DFT results

tetragonal Ba2RuIrSi2 (P-4m2) by r2SCAN+rVV10 -> worst-axis resistivity scaling figure of merit ρ_0 × λ 34.5 ×10⁻¹⁶ Ω m², transport spin polarization P_t 53 %
trigonal HgAs2(11-20) surface (P-3m1), 7.4-Å-thick slab by PET-OMAD-S+D3(BJ) (machine-learned potential) -> surface energy σ 0.70 J m-2